{"formula": "half-Heusler ScPdSb", "xc": "r2SCAN", "E above hull [meV/atom]": 0.0, "cohesion energy [eV/atom]": 4.70, "ρ [g/cm3]": 7.11, "energy of formation including the spin-orbit interaction [eV/atom]": -1.137}
{"formula": "Sr7TiN6", "sg": "Pbcn", "xc": "r2SCAN", "E above hull [meV/atom]": 0.0, "cohesion energy [eV/atom]": 4.26, "ρ [g/cm3]": 4.63}
{"formula": "Fr2RbSiF7", "sg": "Cmmm", "xc": "r2SCAN", "E above hull [meV/atom]": 9, "ρ [g/cm3]": 5.46, "energy of formation including the spin-orbit interaction [eV/atom]": -3.288}
{"formula": "NpH3CPO5", "sg": "P-1", "xc": "r2SCAN+rVV10", "E above hull [meV/atom]": 210, "cohesion energy [eV/atom]": 5.22, "ρ [g/cm3]": 4.21, "energy of formation including the spin-orbit interaction [eV/atom]": -1.826}
{"formula": "Rb3K2AuP2", "sg": "R-3m", "xc": "r2SCAN+rVV10", "E above hull [meV/atom]": 0.0, "cohesion energy [eV/atom]": 2.38, "ρ [g/cm3]": 3.95, "energy of formation including the spin-orbit interaction [eV/atom]": -0.477}
{"formula": "Ag2FeNpO6", "sg": "C2/m", "xc": "r2SCAN+U", "E above hull [meV/atom]": 52, "ρ [g/cm3]": 8.16, "energy of formation including the spin-orbit interaction [eV/atom]": -1.730}
{"formula": "TlCu5V3O13", "sg": "P-1", "xc": "r2SCAN", "E above hull [meV/atom]": 12, "cohesion energy [eV/atom]": 4.92, "ρ [g/cm3]": 5.51, "energy of formation including the spin-orbit interaction [eV/atom]": -1.614}
{"formula": "Pb2ScUS6", "sg": "P21/c", "xc": "r2SCAN", "E above hull [meV/atom]": 18, "cohesion energy [eV/atom]": 4.64, "ρ [g/cm3]": 6.08, "energy of formation including the spin-orbit interaction [eV/atom]": -1.311}